LiB$_{2}$N$_{2}$H$_{11}$ (No. 14)
functional: r2SCAN+rVV10
S$_{vib}$(50 K): 10 J/(mol K)
S$_{vib}$(100 K): 38 J/(mol K)
S$_{vib}$(200 K): 98 J/(mol K)
S$_{vib}$(298 K): 149 J/(mol K)
S$_{vib}$(600 K): 282 J/(mol K)
S$_{vib}$(1000 K): 418 J/(mol K)

Li$_{2}$Pd$_{4}$HgPb (No. 166)
functional: DFT-r2SCAN
energy above the ground-state hull: 17 meV atom⁻¹
crystal binding energy relative to isolated atoms: 3.25 eV/atom
electronic density of states at the Fermi level N(E$_{F}$): 0.41 per eV per atom
unrenormalised electronic heat capacity coefficient: 7.76 mJ/(mol K²)
density: 10.86 g/cm³
formation energy per atom including spin-orbit coupling: -0.402 eV/atom